Calculated properties

crystal  space group  case  functional  result
ZrNb7  R-3m  (10-11) surface  r²SCAN  surface energy 2.00 J/m²
Ba3Te2S  P-3m1  holes  HSE06+SOC  Seebeck coefficient at 600 K (doping 1e+18 per cm³) 535 μV/K; Seebeck coefficient at 600 K (doping 1e+19 per cm³) 340 μV/K; Seebeck coefficient at 600 K (doping 1e+20 per cm³) 172 μV/K; Seebeck coefficient at 600 K (doping 1e+21 per cm³) 79 μV/K
TaNbZn  Cmme  -  r²SCAN  interband ε2 (0.5 eV) 100; interband ε2 (0.75 eV) 80; interband ε2 (1 eV) 51; interband ε2 (1.25 eV) 30; interband ε2 (1.5 eV) 24; interband ε2 (2 eV) 23
Cs4(SO4)Te  Pmc21  -  HSE06  magnetic moment 0.00 μB per atom
BaGaON  Pbca  temperature: 300  Boltzmann equation in PET-MAD, on a structure that the potential relaxed and DFT didn't  mean lattice thermal conductivity at 300 K by the Boltzmann equation in a learned potential 1.17 W/(m K); lattice thermal conductivity in its best direction at 300 K by the Boltzmann equation in a learned potential 1.42 W/(m K); lattice thermal conductivity in its worst direction at 300 K by the Boltzmann equation in a learned potential 0.97 W/(m K); ratio of the best direction's lattice thermal conductivity to the worst's at 300 K by the Boltzmann equation in a learned potential 1.46; mean lattice thermal conductivity with one isotope of each element at 300 K by the Boltzmann equation in a learned potential 1.17 W/(m K); mean width of the phonons, as a share of their frequency, at 300 K by the Boltzmann equation in a learned potential 4.12 %
CaCuOI2  P-3m1  -  HSE06  theoretical band gap 1.83 eV
BiCd2SbO6  R3  -  r²SCAN  formation energy -1.40 eV per atom
Fr2ZnS2  Ibam  -  HSE06  theoretical least direct gap 3.30 eV; theoretical band gap with spin-orbit coupling 3.16 eV; theoretical least direct gap with spin-orbit coupling 3.23 eV